DFT results

| formula | functional | remark | vibrational entropy at 300 K [k_B per atom] | zero point energy EZP [meV per atom] |
|---|---|---|---|---|
| zirconium aluminum tantalum oxide glass (Al/(Zr+Al+Ta) = 0.34, Ta/(Zr+Al+Ta) = 0.29) | r2SCAN+rVV10 | a learned potential made the glass | 2.10 | 76.5 |
| amorphous Ga39Sn39Zn22 oxide | r2SCAN+rVV10 | a learned potential made the glass | 2.41 | 67.8 |
| hafnium aluminum titanium zirconium oxide glass (Al/(Hf+Al+Ti+Zr) = 0.31, Ti/(Hf+Al+Ti+Zr) = 0.06, Zr/(Hf+Al+Ti+Zr) = 0.06) | r2SCAN+rVV10 | a learned potential made the glass | 2.18 | 74.6 |
| Zr-Te-O glass (cation ratio Zr:Te = 42:58) | r2SCAN+rVV10 | a learned potential made the glass | 2.63 | 64.7 |
| Fe-B-Mo glass (13 at.% B and 9 at.% Mo, balance Fe) | r2SCAN | a learned potential made the glass | 3.26 | 43.4 |
| Fe-P-Co-Si glass (25 at.% P, 22 at.% Co and 5 at.% Si, balance Fe) | r2SCAN | a learned potential made the glass | 3.27 | 42.3 |
| lanthanum tellurium oxide glass (Te/(La+Te) = 0.47) | r2SCAN+rVV10 | a learned potential made the glass | 3.10 | 55.5 |
| titanium lanthanum silicon hafnium oxide glass (La/(Ti+La+Si+Hf) = 0.22, Si/(Ti+La+Si+Hf) = 0.2, Hf/(Ti+La+Si+Hf) = 0.14) | r2SCAN+rVV10 | a learned potential made the glass | 2.25 | 75.6 |
| SiB0.354C0.5N0.229 glass (mass density 2.721 g cm⁻³) | r2SCAN+rVV10 | a learned potential made the glass | 1.46 | 97.7 |
| Ge3Sb2Te6 glass | r2SCAN+rVV10 | a learned potential made the glass | 5.74 | 19.3 |
| amorphous Sb33Te35Se32 | r2SCAN+rVV10 | a learned potential made the glass | 5.80 | 18.9 |
| Sb-Se-Si-Te glass (28 at.% Se, 19 at.% Si and 10 at.% Te, balance Sb) | r2SCAN+rVV10 | a learned potential made the glass | 4.97 | 28.5 |